According to hybrid DFT (HSE06), C16H11Cl4CsO6 [P-1] has a calculated Eg^dir of 4.67 eV and a calculated band gap in the presence of spin-orbit coupling of 4.51 eV.

According to hybrid DFT (HSE06), rhombohedral Ba2Al2GeO3 [No. 155] has a calculated Eg^dir of 2.06 eV and a calculated band gap in the presence of spin-orbit coupling of 1.98 eV.

At the hybrid DFT (HSE06) level, ErYNCl3 [C2/m] (remark: 4f levels left out) shows a calculated Eg^dir of 3.84 eV.

According to hybrid DFT (HSE06), Mn2Ga2Se5 [P-3m1] has a calculated Eg^dir of 1.01 eV.

At the hybrid DFT (HSE06) level, Hg3BeTe4 [I-42m] shows a calculated Eg^dir of 0.86 eV and a calculated band gap in the presence of spin-orbit coupling of 0.56 eV.

At the DFT (r2SCAN) level, Ca2Ti3O8 [P63mc] shows a calculated Eg^dir of 3.22 eV.

According to hybrid DFT (HSE06), triclinic TiNbSbO6 [No. 2] has a calculated Eg^dir of 3.45 eV, a calculated band gap in the presence of spin-orbit coupling of 3.44 eV, a ρ_calc of 5.39 g/cm^3 and a signed distance to the hull of all other phases (positive above) of 16 meV atom⁻¹.

According to hybrid DFT (HSE06), rhombohedral Y2NiTiO6 [No. 146] has a calculated Eg^dir of 4.70 eV.

At the hybrid DFT (HSE06) level, rhombohedral Li2YPuO6 [No. 148] shows a calculated Eg^dir of 3.37 eV.

According to DFT (r2SCAN), orthorhombic CaZnOSe [No. 29] has a calculated Eg^dir of 2.53 eV.

At the hybrid DFT (HSE06) level, monoclinic Ra2CeNbO6 [No. 12] shows a calculated Eg^dir of 1.97 eV.

At the hybrid DFT (HSE06) level, tetragonal RbMnSb [No. 129] shows a calculated Eg^dir of 1.75 eV and a calculated band gap in the presence of spin-orbit coupling of 1.65 eV.

At the hybrid DFT (HSE06) level, cubic Mg4P6N12S [No. 217] shows a calculated Eg^dir of 6.45 eV and a calculated band gap in the presence of spin-orbit coupling of 6.35 eV.

At the hybrid DFT (HSE06) level, wurtsalt ZnZrN2 shows a calculated Eg^dir of 3.96 eV, a calculated band gap in the presence of spin-orbit coupling of 3.23 eV, a ρ_calc of 6.26 g/cm^3 and a signed distance to the hull of all other phases (positive above) of -38 meV atom⁻¹.

According to hybrid DFT (HSE06), hexagonal CaAl2P2 [No. 194] has a calculated Eg^dir of 2.46 eV.

According to hybrid DFT (HSE06), CaLuCuSe3 [Cmcm] has a calculated Eg^dir of 2.17 eV and a calculated band gap in the presence of spin-orbit coupling of 1.83 eV.